DFT results

| Compound | Space group | Case | Method | Remark | Formation energy E_f [eV] |
|---|---|---|---|---|---|
| Ge2Sb4S3Te5 | Cm | neutral antisite S on the Sb sublattice (S_Sb) (next to 3 S and 3 Te), pure-element reservoirs, 42-atom supercell | revTPSS | doubtful: it includes the strain energy of another functional's geometry | 1.39 |
| ordered PbS0.125Se0.875 | Pmmm | neutral Pb vacancy (V_Pb) (site 4 of 4), pure-element reservoirs, 32-atom supercell | OFR2 | doubtful: it includes the strain energy of another functional's geometry | 2.33 |